Computed values

Calculations on intermetallic MnCuGa [No. 194] with DFT-r2SCAN yield a volume-normalized absorption cross section of a small nanosphere in water (400–700 nm) of 12 μm²/μm³ and a volume-normalized absorption cross section of a small nanosphere in water (700–1350 nm) of 5.4 μm²/μm³. With DFT-r2SCAN, we obtain for SrV2O6 (strontium vanadium oxide) [No. 12] a computed lowest direct bandgap of 3.32 eV. With r²SCAN+rVV10, we obtain for Mg2SnZnO4 (magnesium tin zinc oxide) [No. 25] a formation enthalpy of -2.0 eV per atom. Calculations on intermetallic MgRu2Al2 [No. 127] with DFT-r2SCAN yield a reflectance at a wavelength of 450 nm of 37 %, a reflectance at a wavelength of 550 nm of 49 %, a reflectance at a wavelength of 633 nm of 54 % and a reflectance at a wavelength of 650 nm of 54 %.